HSE06 + SOC run on AlAs0.75P0.25/AlAs on GaAs0.9375P0.0625(001) finished: electron barrier from AlAs0.75P0.25 into AlAs = 0.097 eV, hole barrier from AlAs0.75P0.25 into AlAs = -0.107 eV, calculated energy gap of AlAs0.75P0.25 = 1.962 eV, calculated energy gap of AlAs = 1.952 eV